Simulation summary

With DFT-r2SCAN, we obtain for hexagonal Fe6 Ge6 Sc1 in No. 191 (remark: metallic, and in good metals electrons carry most of the heat) a bulk over shear modulus of 1.54, a longitudinal sound speed of 5.75 km/s, a transverse sound speed of 3.39 km/s, a mean sound speed of 3.76 km/s, a Debye temperature of 466 K and a minimum lattice thermal conductivity of 1.2 W/(m K).

Calculations on cubic YbH2 with DFT-r2SCAN (remark: metallic, and in good metals electrons carry most of the heat) yield a bulk over shear modulus of 1.23, a longitudinal sound speed of 3.82 km/s, a transverse sound speed of 2.39 km/s, a mean sound speed of 2.63 km/s, a Debye temperature of 344 K and a minimum lattice thermal conductivity of 0.92 W/(m K).

Calculations on Ti(HPO4)2·H2O in P21/c with r2SCAN+rVV10 yield a bulk over shear modulus of 0.93, a longitudinal sound speed of 5.37 km/s, a transverse sound speed of 3.57 km/s, a mean sound speed of 3.90 km/s, a Debye temperature of 542 K and a minimum lattice thermal conductivity of 1.5 W/(m K).

Calculations on tetragonal Ni1 O6 Rh1 Sr2 in No. 87 with r2SCAN+U yield a bulk over shear modulus of 2.86, a longitudinal sound speed of 6.01 km/s, a transverse sound speed of 2.93 km/s, a mean sound speed of 3.30 km/s, a Debye temperature of 429 K and a minimum lattice thermal conductivity of 1.3 W/(m K).

Calculations on Pb3Ho2Sn3S12 in Pmc21 with DFT-r2SCAN yield a bulk over shear modulus of 1.73, a longitudinal sound speed of 4.03 km/s, a transverse sound speed of 2.30 km/s, a mean sound speed of 2.56 km/s, a Debye temperature of 268 K and a minimum lattice thermal conductivity of 0.59 W/(m K).

Calculations on rhombohedral Al6 Ti7 in No. 166 with DFT-r2SCAN (remark: metallic, and in good metals electrons carry most of the heat) yield a bulk over shear modulus of 1.40, a longitudinal sound speed of 7.60 km/s, a transverse sound speed of 4.59 km/s, a mean sound speed of 5.08 km/s, a Debye temperature of 594 K and a minimum lattice thermal conductivity of 1.4 W/(m K).

Calculations on tetragonal La2 Pd3 Rh1 Si4 in No. 115 with DFT-r2SCAN (remark: metallic, and in good metals electrons carry most of the heat) yield a bulk over shear modulus of 2.88, a longitudinal sound speed of 5.07 km/s, a transverse sound speed of 2.47 km/s, a mean sound speed of 2.78 km/s, a Debye temperature of 315 K and a minimum lattice thermal conductivity of 0.81 W/(m K).

With r2SCAN+rVV10, we obtain for triclinic C18H24N4O8S2 in No. 2 a bulk over shear modulus of 2.42, a longitudinal sound speed of 4.05 km/s, a transverse sound speed of 2.09 km/s, a mean sound speed of 2.34 km/s, a Debye temperature of 331 K and a minimum lattice thermal conductivity of 1.0 W/(m K).

Calculations on cubic NaWO3 with r2SCAN+U (remark: metallic, and in good metals electrons carry most of the heat) yield a bulk over shear modulus of 2.00, a longitudinal sound speed of 7.05 km/s, a transverse sound speed of 3.86 km/s, a mean sound speed of 4.31 km/s, a Debye temperature of 564 K and a minimum lattice thermal conductivity of 1.6 W/(m K).

With DFT-r2SCAN, we obtain for rhombohedral Ba1 Cu1 Ni1 Rh1 in No. 160 (remark: metallic, and in good metals electrons carry most of the heat) a bulk over shear modulus of 2.78, a longitudinal sound speed of 4.01 km/s, a transverse sound speed of 1.98 km/s, a mean sound speed of 2.22 km/s, a Debye temperature of 240 K and a minimum lattice thermal conductivity of 0.58 W/(m K).

Calculations on triclinic C20H36NiS8 in No. 2 with r2SCAN+rVV10 yield a bulk over shear modulus of 2.00, a longitudinal sound speed of 3.34 km/s, a transverse sound speed of 1.83 km/s, a mean sound speed of 2.04 km/s, a Debye temperature of 280 K and a minimum lattice thermal conductivity of 0.83 W/(m K).

Calculations on orthorhombic Cu1 Sc1 in No. 62 with DFT-r2SCAN (remark: metallic, and in good metals electrons carry most of the heat) yield a bulk over shear modulus of 2.96, a longitudinal sound speed of 5.05 km/s, a transverse sound speed of 2.44 km/s, a mean sound speed of 2.74 km/s, a Debye temperature of 313 K and a minimum lattice thermal conductivity of 0.81 W/(m K).